Computed values

[r2SCAN+U] CrFeCuO4 (space group P4_122): heat of formation = -1.64 eV/atom
[r2SCANh] natrotantite (Ta4Na2O11): heat of formation = -3.01 eV/atom
[rev-vdW-DF2] BS (space group P-3m1): heat of formation = -0.51 eV/atom
[r2SCAN] Cu4Ru2Si (space group R-3m): heat of formation = 0.01 eV/atom